formula; space group; functional; remark; result
TaWC2; Pmm2, No. 25; GGA-PBEsol; -; "volume of the conventional unit cell 43.21 Å³; number of formula units Z 1"
Si2CN; Pnnm, No. 58; r²SCAN; -; "volume of the conventional unit cell (Z = 4) 177.3 Å³; volume per atom 11.08 Å³"
FeZnPBr; R3m; rev-vdW-DF2; not the ground state; "volume of the conventional unit cell (hexagonal axes) 210.2 Å³; number of formula units Z 3"
CoNiCu; P3m1, No. 156; optB88-vdW; -; "volume of the conventional unit cell (3 atoms) 33.41 Å³; volume per atom 11.14 Å³"
ZrTe3O8; Ia-3, No. 206; BLYP; -; "volume of the conventional unit cell (96 atoms) 1668 Å³; volume per atom 17.37 Å³"
PrSbTe; P4/nmm, No. 129; PET-OMat-S (machine-learned potential); -; "volume of the conventional unit cell (6 atoms) 183.9 Å³; volume per atom 30.65 Å³"
Rb3NdY2S6; C2/m, No. 12; r²SCAN+rVV10; -; volume of the conventional unit cell (Z = 2) 663.8 Å³
PuClF; P-6m2, No. 187; r²SCAN; -; "volume of the conventional unit cell (3 atoms) 57.18 Å³; volume per atom 19.06 Å³"